Simulation summary

r²SCAN predicts that Sc8AsPS4 [Amm2, No. 38] has a cell volume (Z = 2) of 534.3 Å³.

SevenNet-0 (machine-learned potential) gives zirconium nitride fluoride (ZrNF) [F-43m, No. 216] a unit cell volume of 143.0 Å³, a number of formula units Z of 4 and a volume per atom of 11.91 Å³.

r²SCAN gives violet tungsten oxide (W18O49) [P2/m, No. 10] a unit-cell volume (67 atoms) of 882.4 Å³.

optB88-vdW gives Pb3SSe2 [I4/mmm] a conventional cell volume (12 atoms) of 352.0 Å³ and a volume per atom of 29.34 Å³.

GGA-PBEsol gives CsCl-type cobalt aluminide a unit cell volume of 22.48 Å³ and a number of atoms in the cell of 2.

GGA-PBEsol gives Cs2YAgCl6 [I4/mmm, No. 139] a volume of the unit cell (20 atoms) of 588.0 Å³.

PBE+D3(BJ) predicts that Sb2S2Te [I4/mmm, No. 139] has a unit cell volume (10 atoms) of 252.1 Å³.

PET-OMAD-S (machine-learned potential) gives Ca4BiSe2I [I4/mmm, No. 139] a unit-cell volume of 466.3 Å³ and a number of formula units Z of 2.

HSE gives NaLuO2 [R-3m, No. 166] a unit cell volume (hexagonal axes) of 158.6 Å³ and a number of atoms in the cell of 12.

rVV10 predicts that C10H6Al2F4N4 [C2/m, No. 12] has a cell volume (52 atoms) of 607.0 Å³.

r²SCAN+U predicts that Ni3MnO4 [I4/mmm, No. 139] has a volume of the conventional unit cell (Z = 2) of 153.4 Å³.

HSE06+D3 predicts that Mg2PoI2 [R-3m, No. 166] has a unit cell volume (hexagonal axes) of 452.9 Å³, a number of atoms in the cell of 15 and a volume per atom of 30.19 Å³.

HSE predicts that TaIrNiAl [R3m, No. 160] has a unit cell volume (hexagonal axes, 12 atoms) of 170.9 Å³.

rev-vdW-DF2 gives hafnium tribromide (HfBr3) [P6_3/mcm, No. 193] a unit cell volume (Z = 2) of 241.3 Å³.

r²SCAN predicts that In2Ga4O9 [C2/m, No. 12] has a cell volume of 702.0 Å³ and a number of atoms in the cell of 60.

OFR2 predicts that Hf2InN [P6_3/mmc, No. 194] has a cell volume of 131.3 Å³ and a number of atoms in the cell of 8.

GGA-PBEsol predicts that CdZrBi [P4/nmm, No. 129] has a unit cell volume (Z = 2) of 145.3 Å³.

GGA-PBE predicts that MnFe2Ni3 [Pmma, No. 51] has a cell volume V of 136.8 Å³, a number of atoms in the cell of 12 and a volume per atom of 11.40 Å³.

MACE-MPA-0 (machine-learned potential) predicts that ZnHfNbC [P2/m] has a cell volume V (8 atoms) of 124.6 Å³ and a volume per atom of 15.58 Å³.

r²SCAN predicts that InGa3N4 [P-43m, No. 215] has a conventional cell volume (8 atoms) of 98.80 Å³ and a volume per atom of 12.35 Å³.

r²SCAN+U predicts that palladium cobaltate (CoPdO2) [P6_3/mmc, No. 194] has a unit-cell volume (Z = 2) of 82.16 Å³.

r²SCAN+rVV10 predicts that (BrOF2)(PF6) [Pna21] has a volume of the unit cell of 577.3 Å³ and a number of formula units Z of 4.

GGA-PBEsol predicts that V2WAl [P4_2/mmc, No. 131] has a unit cell volume (Z = 2) of 113.4 Å³.

r²SCAN+rVV10 predicts that BaSc2Ta2N5 [R-3m, No. 166] has a cell volume (hexagonal axes) of 363.9 Å³ and a number of formula units Z of 3.

r²SCAN predicts that MgTi3Ni4 [R-3m, No. 166] has a unit cell volume (hexagonal axes) of 323.5 Å³ and a number of formula units Z of 3.

optB86b-vdW gives Ge7PF32 [I-43m] a conventional cell volume (Z = 2) of 1264 Å³.

r²SCAN predicts that Ta3In5Pb2Bi5 [P4/nmm, No. 129] has a unit cell volume of 884.1 Å³ and a number of atoms in the cell of 30.

r²SCAN+D4 predicts that BiGeTe3 [R-3, No. 148] has a volume of the unit cell (hexagonal axes, Z = 6) of 1033 Å³.

PBEsol+D3(BJ) predicts that rock-salt ZnO [Fm-3m] has a conventional cell volume (8 atoms) of 76.06 Å³.

r²SCAN+rVV10 predicts that B6P [R-3m] has a conventional cell volume (hexagonal axes) of 365.4 Å³ and a number of atoms in the cell of 42.

optPBE-vdW gives Rh3CuAl4 [P4/mmm, No. 123] a unit cell volume of 108.6 Å³ and a number of atoms in the cell of 8.

LDA gives carbon dioxide (CO2) [P4_2/mnm, No. 136] a conventional cell volume (6 atoms) of 73.12 Å³.